Calculated properties

Calculations on N vacancy in Ba(N3)2 [P21/m] (site 2e at 0.78 0.25 0.58) with r²SCAN with HSE06 band edges (remark: From another starting structure this defect rearranged the whole cell, so a lower form exists, its energies are upper limits, and its levels may be wrong) yield a zero-phonon transition energy for hole capture by the q = 0 defect of 3.42 eV, a Franck–Condon shift for hole capture at charge 0 of 1.32 eV, an average phonon energy for hole capture in charge state 0 of 156 meV, a classical barrier ΔE<sub>b</sub> for non-radiative hole capture in the 0 charge state of 0.84 eV and a photoluminescence peak energy for radiative recombination of a valence-band hole with the defect in charge state 0 of 2.10 eV.
Calculations on Mn on Sc's site in BaAgScSe3 [P21/m] with r²SCAN+rVV10 with HSE06 band edges yield a zero-phonon line (ZPL) for electron capture at q = 0 of 1.13 eV, a Franck–Condon relaxation energy on electron trapping by the 0 charge state of 0.30 eV, a mean phonon energy of the q → q − 1 electron-capture transition with q = 0 of 21 meV and a peak emission energy E<sub>em</sub> for electron capture at charge 0 (if radiative) of 0.83 eV.
Calculations on a missing O atom in Bi<sub>2</sub>O<sub>6</sub>S [C2/c] (frac. coords [0.25, 0.47, 0.62], Wyckoff symbol 8f) with r²SCAN with HSE06 band edges (remark: further charges may be stable) yield a zero-phonon transition energy for hole capture by the q = 0 defect of 2.36 eV, a Franck–Condon shift for hole capture at charge 0 of 0.88 eV, an average phonon energy for hole capture in charge state 0 of 38 meV, a lower bound on the HR factor for hole capture at charge 0 of 23.5, a classical barrier ΔE<sub>b</sub> for non-radiative hole capture in the 0 charge state of 0.62 eV and a photoluminescence peak energy for radiative recombination of a valence-band hole with the defect in charge state 0 of 1.47 eV.
With r²SCAN+rVV10 with HSE06 band edges, we obtain for a missing Se atom in zinc-blende CdSe [F-43m] a zero-phonon line (ZPL) for electron capture at q = +1 of 0.90 eV, a Franck–Condon relaxation energy on electron trapping by the +1 charge state of 0.93 eV, a mean phonon energy of the q → q − 1 electron-capture transition with q = +1 of 8 meV, a lower bound on the Huang–Rhys factor S for electron capture in charge state +1 of 122.2 and a configuration-coordinate crossing-point barrier for electron capture by the +1 charge state of 0.00 eV.
With r²SCAN with HSE06 band edges, we obtain for W incorporated on the Nb sublattice in NbInO<sub>4</sub> [C2/m] (remark: further charges may be stable) a zero-phonon transition energy for hole capture by the q = 0 defect of 3.98 eV, a Franck–Condon shift for hole capture at charge 0 of 0.85 eV, an average phonon energy for hole capture in charge state 0 of 83 meV and a photoluminescence peak energy for radiative recombination of a valence-band hole with the defect in charge state 0 of 3.13 eV.
Calculations on a missing P atom in chalcopyrite SnMgP<sub>2</sub> with r²SCAN with HSE06 band edges yield a zero-phonon transition energy for hole capture by the q = -1 defect of 1.22 eV, a Franck–Condon shift for hole capture at charge -1 of 0.26 eV, an average phonon energy for hole capture in charge state -1 of 21 meV, a lower bound on the HR factor for hole capture at charge -1 of 12.9, a classical barrier ΔE<sub>b</sub> for non-radiative hole capture in the -1 charge state of 0.86 eV and a photoluminescence peak energy for radiative recombination of a valence-band hole with the defect in charge state -1 of 0.96 eV.
With r²SCAN+rVV10 with HSE06 band edges, we obtain for S on N's site in C2H9BKN [P21/c] a zero-phonon transition energy for hole capture by the q = 0 defect of 2.56 eV and a Franck–Condon shift for hole capture at charge 0 of 3.09 eV.
With r²SCAN with HSE06 band edges, we obtain for As on the Al site in alarsite (AlAsO<sub>4</sub>) (remark: further charges may be stable) a zero-phonon line (ZPL) for electron capture at q = +2 of 3.74 eV, a Franck–Condon relaxation energy on electron trapping by the +2 charge state of 1.46 eV, a mean phonon energy of the q → q − 1 electron-capture transition with q = +2 of 68 meV, a lower bound on the Huang–Rhys factor S for electron capture in charge state +2 of 21.4, a configuration-coordinate crossing-point barrier for electron capture by the +2 charge state of 0.89 eV and a peak emission energy E<sub>em</sub> for electron capture at charge +2 (if radiative) of 2.28 eV.
Calculations on P on the Si site in CdSiP<sub>2</sub> chalcopyrite with r²SCAN with HSE06 band edges yield a zero-phonon transition energy for hole capture by the q = 0 defect of 1.80 eV, an average phonon energy for hole capture in charge state 0 of 34 meV and a photoluminescence peak energy for radiative recombination of a valence-band hole with the defect in charge state 0 of 1.47 eV.
Calculations on Zr incorporated on the Lu sublattice in Na<sub>2</sub>LuMoO<sub>8</sub>P [Ibca] with r²SCAN with HSE06 band edges (remark: further charges may be stable) yield a zero-phonon transition energy for hole capture by the q = 0 defect of 3.84 eV, a Franck–Condon shift for hole capture at charge 0 of 1.45 eV, an average phonon energy for hole capture in charge state 0 of 76 meV, a lower bound on the HR factor for hole capture at charge 0 of 19.2, a classical barrier ΔE<sub>b</sub> for non-radiative hole capture in the 0 charge state of 0.99 eV and a photoluminescence peak energy for radiative recombination of a valence-band hole with the defect in charge state 0 of 2.39 eV.
Calculations on O vacancy in CaCo2O4 [Pnma] (site 4c at 0.08 0.25 0.57) with r²SCAN with HSE06 band edges yield a zero-phonon line (ZPL) for electron capture at q = +1 of 1.78 eV, a Franck–Condon relaxation energy on electron trapping by the +1 charge state of 0.25 eV, a mean phonon energy of the q → q − 1 electron-capture transition with q = +1 of 48 meV, a lower bound on the Huang–Rhys factor S for electron capture in charge state +1 of 5.3, a configuration-coordinate crossing-point barrier for electron capture by the +1 charge state of 2.30 eV and a peak emission energy E<sub>em</sub> for electron capture at charge +1 (if radiative) of 1.53 eV.
With r²SCAN with HSE06 band edges, we obtain for C incorporated on the O sublattice in ZnO a zero-phonon transition energy for hole capture by the q = 0 defect of 1.35 eV, a Franck–Condon shift for hole capture at charge 0 of 0.50 eV, an average phonon energy for hole capture in charge state 0 of 42 meV, a lower bound on the HR factor for hole capture at charge 0 of 11.9, a classical barrier ΔE<sub>b</sub> for non-radiative hole capture in the 0 charge state of 0.37 eV and a photoluminescence peak energy for radiative recombination of a valence-band hole with the defect in charge state 0 of 0.85 eV.